Ba2Cu2FeO6 (R-3m); r²SCAN+U (remark: has imaginary modes); softest phonon mode frequency (negative if unstable): -60 1/cm
cubic perovskite RbPbCl3 (Pm-3m); r²SCAN+rVV10 (remark: has imaginary modes); softest phonon mode frequency (negative if unstable): -63 1/cm; ω_max: 278 1/cm; maximum ωLO(Γ): 248 1/cm